Simulation summary

formula	space group	method	G [GPa]	E-modulus [GPa]
Ge2Te3	P-1	DFT-r2SCAN	5	13
Ba2Ca3Si2N6	C2/m	DFT-r2SCAN	38	100